Computed values

We ran r2SCAN+U on MgNiTi2O6 (R3) and found that its atomic volume is 10.2 A^3/atom.